Formula  Symmetry  Theory  Result
BaTa₃GaN  P4/nmm, tetragonal  r2SCAN meta-GGA  cell volume (12 atoms) 268.8 Å³; volume per atom 22.40 Å³
γ-TiAl  -  r2SCAN meta-GGA  cell volume 32.12 Å³; number of atoms in the cell 2